| Compound | Theory | Remark | Theoretical electronic band gap of the insulating layer [eV] |
|---|---|---|---|
| a-La0.7Si0.3O1.65/Si insulator-semiconductor interface | dielectric-dependent PBE0 | a learned potential made the glass; this method failed its lab check | 6.039 |